First-principles data

When Se2Te (No. 164) (species: O2) is calculated with r²SCAN+rVV10, the energy given off on taking up O2 is 3.32 eV per molecule and the mass that the first step takes up as O2 is 11.2 %.

When InRbTe3 (No. 14) is calculated with r²SCAN+rVV10 (remark: the crystal is unstable), the energy given off on taking up O2 is 5.01 eV per molecule.

We ran a search for the first reaction (r²SCAN), in part estimated by learned potentials on Mn3O6Rb (No. 12) (species: O2) and found that its energy given off on taking up O2 is 2.15 eV per molecule and its mass that the first step takes up as O2 is 2.5 %.

When PS4Tl3 (No. 217) is calculated with DFT (r2SCAN) (remark: the crystal is unstable), the energy given off on taking up O2 is 5.03 eV per molecule.

When CaN8 (No. 229) (species: O2) is calculated with DFT (r2SCAN), the energy given off on taking up O2 is 8.99 eV per molecule and the mass that the first step takes up as O2 is 10.5 %.

We ran DFT (r2SCAN) on Co2S4Zn (No. 12) (remark: the crystal is unstable) and found that its energy given off on taking up O2 is 4.25 eV per molecule.

When As3K2SbTe2 (No. 2) is calculated with r²SCAN+rVV10 (remark: the crystal is unstable), the energy given off on taking up O2 is 5.16 eV per molecule.

We ran r²SCAN+rVV10 on InS2Tl-II (No. 166) and found that its energy given off on taking up O2 is 4.06 eV per molecule and its mass that the first step takes up as O2 is 33.4 %.